DFT results

Crystal & Space group & Method & Remark & Net moment [μB/formula unit] \\
\hline
GdPd₂Ga & Pnma & DFT (r2SCAN) & the magnetic order is undecided & 7.33 \\
LuWO2 & Fm-3m & DFT (r2SCAN) & - & 0.77 \\
GdScTa₂B₆ & Pmc2₁ & DFT (r2SCAN) & - & 0.00 \\
VWSi & F-43m & DFT (LDA) & another spin order may be lower & 0.94 \\
Rb2Mn2US6 & C2/m & r²SCAN+rVV10 & - & 10.00 \\
SrOs2O6 & P-31m & DFT (r2SCAN) & - & 0.00 \\
MgCuGe & P4/nmm & DFT (PBEsol) & - & 0.00 \\
Ca₃CdTi₈F₄₀ & Cm & PBE0 & - & 0.00 \\
Ba₃SiI₂ & Fddd & r²SCAN+rVV10 & - & 0.00 \\
Na₂ZnSiO₄ & Pc & hybrid DFT (HSE06) & - & 0.00 \\
Li₄IrO₄ & I4/m & DFT (PBEsol) & not the ground state & 3.00 \\
L12 LiAl₃ & - & r²SCAN+rVV10 & - & 0.00 \\
Os₃C₅O₅Br₇ & P1 & r²SCAN+rVV10 & the magnetic order is undecided & 0.00 \\
Mg₅VO₆ & C2/m & DFT (PBEsol) & other calculations of this phase find no net moment & 3.0 \\
Fe₁₁InO₁₆ & Cmcm & r²SCAN+U & - & 21.0 \\
YPt₂B & P6₂22 & DFT (PBE) & - & 0.00 \\